chalcopyrite-type CuPN2, neutral N monovacancy (V_{N}), N-rich by DFT (r2SCAN) -> formation energy of the unrelaxed defect 3.46 eV, ΔM_tot 1 Bohr magnetons
Ba2CuAu3Sn4 (P-4m2) by DFT (r2SCAN) -> barium 5p occupation number per atom 6.0, occupied Ba 5p band centre relative to EF -13.62 eV, copper 3d occupation number per atom 9.8, occupied Cu 3d band centre relative to EF -2.79 eV, gold 5d occupation number per atom 9.7, occupied Au 5d band centre relative to EF -4.92 eV
V2MoO7 (Fmmm) by r2SCAN+U+rVV10 -> calculated direct gap Eg^dir 0.26 eV
CH10AlFN2O6P2 (Cmcm), Mg on the Al site (Mg_{Al}) by r2SCAN+rVV10 with HSE06 band edges (remark: further charges may be stable) -> acceptor level (0/−1) above Ev 2.15 eV, acceptor level (0/−1) below Ec 5.18 eV
ordered In0.25Al0.75P (P-43m), P monovacancy (V_{P}) by DD-RSH-CAM -> free-to-bound emission linewidth at 300 K (hole capture in charge state 0) 0.36 eV
MoNi (Pmma), +4.5% shear strain between [001] and [100] by DFT-PBEsol (remark: without LO-TO splitting) -> highest Γ-point phonon frequency 270 cm^-1
LaNiRu (Imma) by DFT (r2SCAN) -> elastic stiffness C11 202 GPa, elastic stiffness C12 115 GPa, elastic stiffness C13 123 GPa, elastic stiffness C22 143 GPa, elastic stiffness C23 102 GPa, elastic stiffness C33 154 GPa
CdGaPS (R3m) by r2SCAN shifted to the HSE06 gap -> calculated absorption edge offset above Eg 0.06 eV, direct optical absorption onset E_onset at 10 μm⁻¹ 3.06 eV, direct absorption coefficient at 589 nm 0.00 per μm, ideal solar cell efficiency for a 0.5 μm thick absorber with direct absorption only 17.7 %
La3Re2O9 (P-1) by DFT (r2SCAN) -> electron effective mass at 3° from the a axis 1.5 mₑ, effective electron mass at 11° to the b* axis 9.2 mₑ, effective electron mass at 3° to the ab-plane normal 25 mₑ
TaCo2Ni (I-4m2) by r2SCAN + SOC -> total spin magnetisation (μ₀M_spin) 0.50 T
MnUTe3 (Cmcm) by r2SCAN+rVV10 -> closest Mn–Te contact distance 2.76 Å, closest U–Te contact distance 3.11 Å
Sc2Zn3Ga2 (C2/m) by DFT (r2SCAN) -> electric field gradient Vzz at Sc 1.26 ×10²¹ V/m², quadrupole asymmetry parameter for scandium 0.79, size of the Sc NMR quadrupolar coupling CQ 6.68 MHz, highest NQR transition frequency for Sc 1.34 MHz, electric field gradient Vzz at Ga 5.69 ×10²¹ V/m², quadrupole asymmetry parameter for gallium 0.77
MnRh2Al4 (R-3m) by DFT (r2SCAN) -> rigidity modulus 80 GPa, E 203 GPa
rock-salt YN (Fm-3m) by DFT (r2SCAN) -> D_calc 5.82 g/cm³, cohesive energy Ec 6.41 eV atom⁻¹ [experiment: density 5.9 g/cm³ (cubic, theoretical (fully dense) density), cohesive energy 1197 kJ/mol (heats of formation)]
LaMg2NbN4 (Pmn21), Ti on the Nb site (Ti_{Nb}) by r2SCAN with HSE06 band edges -> PL band width W(300 K) for electron capture by the 0 state 0.38 eV
ScMgAu2Si2 (P-6m2) by DFT (r2SCAN) -> interband part of Im ε(ω) at a photon energy of 0.5 eV 25, interband part of Im ε(ω) at a photon energy of 0.75 eV 21, interband part of Im ε(ω) at a photon energy of 1 eV 10, interband part of Im ε(ω) at a photon energy of 1.25 eV 8.4, interband part of Im ε(ω) at a photon energy of 1.5 eV 12, interband part of Im ε(ω) at a photon energy of 2 eV 19
BaAu6Sn8 (R-3) by DFT (r2SCAN) -> electric field gradient Vzz at Ba -4.67 ×10²¹ V/m², quadrupole asymmetry parameter for barium 0.00, size of the Ba NMR quadrupolar coupling CQ 26.6 MHz, highest NQR transition frequency for Ba 13.3 MHz
Sc3Ni2Zn3 (P-62m) by DFT (r2SCAN) -> interband part of Im ε(ω) at a photon energy of 0.5 eV 118, interband part of Im ε(ω) at a photon energy of 0.75 eV 85, interband part of Im ε(ω) at a photon energy of 1 eV 41, interband part of Im ε(ω) at a photon energy of 1.25 eV 25, interband part of Im ε(ω) at a photon energy of 1.5 eV 20, interband part of Im ε(ω) at a photon energy of 2 eV 14
Y5Ir2Sb (I4/mcm) by DFT (r2SCAN) -> electric field gradient Vzz at Sb -1.64 ×10²¹ V/m², quadrupole asymmetry parameter for antimony 0.00, size of the Sb NMR quadrupolar coupling CQ 21.6 MHz, highest NQR transition frequency for Sb 6.47 MHz
CrIr3 (Pm-3m), Ni on the Ir site (Ni_{Ir}), 4.17% Ni by OFR2 -> near-Fermi-level density of states (DOS, window half-width ≈ 0.4 eV) 0.774 states/eV per atom, spin polarization near EF 35.64 %, total spin moment ms of the cell 10.9 Bohr magnetons, largest on-site spin moment 1.957 Bohr magnetons
Cr2(CN2)3 (R-3c), at 600 K by DFT (r2SCAN) -> frequency at 50% cumulative lattice thermal conductivity 101 cm^-1
LiTl(BF4)2 (R-3) by DFT (r2SCAN) -> convex hull distance ΔE_hull 0.0 meV per atom, cohesive energy Ec 4.93 eV atom⁻¹, D_calc 4.19 g/cm³, ΔEf with SOC -2.987 eV atom⁻¹
CrNi15Zn4 (P4/mmm) by DFT (r2SCAN) -> (ρλ)_max (worst transport axis) 31.1 ×10⁻¹⁶ Ω m², charge-current spin polarization Pj 32 %
CuAs2F8 (C2/m) by hybrid DFT (HSE06) -> calculated band gap 4.33 eV